Calculated properties

Formula, Symmetry, Functional, Remark, Result
CdHg₄Cs₆, "P6₃mc, hexagonal", r2SCAN+rVV10, -, magnetic moment per formula unit 0.00 μB
W₂CuTmO₈, "P2/c, monoclinic", HSE06 hybrid DFT, 4f moments left out, magnetic moment 0.00 μB/formula unit
LiHoCdP2, P-3m1, r2SCAN meta-GGA, 4f moments left out, magnetic moment per formula unit 0.00 μB
Nb₄Hf₃C₅, "P1̄, triclinic", r2SCAN meta-GGA, -, total spin moment per formula unit 0.00 μB
MoMgO₄, "P6₄22, hexagonal", DFT (PBE), -, net magnetic moment 0.00 μB/formula unit
Zr₃Ba₈Sb₄O₂₄, "I4/mmm, tetragonal", r2SCAN meta-GGA, -, magnetic moment 0.00 μB per formula unit
PuAg₂K₃Br₉, "C2/m, monoclinic", r2SCAN+U, -, total magnetic moment 4.00 μB per formula unit
CrF₂, "P2₁/c, monoclinic", optB86b-vdW, -, net moment per formula unit 4.00 μB
Pb2NpCl8, C2/m, r2SCAN+rVV10, -, total magnetic moment per formula unit 3.00 μB
SnCd₂Cs₂Sb, "P4mm, tetragonal", r2SCAN meta-GGA, -, total magnetic moment per formula unit 0.00 μB
BaCoNiP2, I-4m2, PBEsol+SOC, other calculations of this phase find no net moment, total magnetic moment 0.52 μB per formula unit
Ta3Sb5O16, P1, r2SCAN meta-GGA, -, total magnetic moment per formula unit 0.00 μB
Ti₂AlNaO₆, "P3̄, trigonal", r2SCAN meta-GGA, -, total magnetic moment per formula unit 0.00 μB
CuFe, "P4/mmm, tetragonal", PW91, -, net moment 2.76 μB/formula unit
CsNi₂SiO₇As, "R3̄, rhombohedral", r2SCAN+U+rVV10, -, magnetic moment per formula unit 0.00 μB
GaPtNb₆, "Pm3̄, cubic", r2SCAN meta-GGA, -, total spin moment 1.00 μB per formula unit
monoclinic wolframite-type WCuO₄, -, r2SCAN meta-GGA, not the ground state, magnetic moment 1.00 μB/formula unit
Co₂CuAs₂O₈, "P1̄, triclinic", HSE06 hybrid DFT, other calculations of this phase find no net moment, total moment μ_tot 7.00 μB per formula unit
NdSiO, C2/m, HSE06 hybrid DFT, not the ground state, total moment μ_tot 0.00 μB per formula unit
Sc4SeS4, I4/m, r2SCAN meta-GGA, -, net moment 0.00 μB/formula unit
PtRu₂Co₃Si₃, "Amm2, orthorhombic", DFT (PBEsol), another spin order may be lower, net moment 4.10 μB/formula unit
MnSc₂O₄, "P4/ncc, tetragonal", PBE+U, another spin order may be lower, net moment per formula unit 3.75 μB
VHfO₄, "P2₁/m, monoclinic", DFT (PBE), another spin order may be lower, net magnetic moment 1.00 μB/formula unit
NbFeO₂F₄, "P1, triclinic", r2SCAN+U+rVV10, -, total spin moment per formula unit 0.00 μB